Computed values

Li3PSe4 in No. 121 / r2SCAN+D4 / onset energy of strong light absorption (abs. coeff. 10/μm) 3.140 eV / 589 nm reflectivity 18.02 % / optical constant n at 589 nm 2.476 / extinction coefficient at 589 nm 0.000 / optical constant n at 193 nm 2.419 / extinction coefficient at 193 nm 0.655